Calculated properties

Task: estimate the PBEsol, harmonic, at constant volume result for the Ti-In compound TiIn [P4/mmm].
Answer: harmonic C$_v$(298 K) from PBEsol 47.2 J/(mol K)